Calculated properties

At the DFT (r2SCAN) level, trigonal barium strontium cadmium nitride (BaSr₂Cd₆N₆) (P3̄1m) shows a unit-cell volume (Z = 1) of 257.1 Å³.
At the r2SCAN+rVV10 level, YMoSe3 (R32) shows a unit-cell volume (hexagonal axes, Z = 6) of 746.1 Å³ and a volume per atom of 24.87 Å³.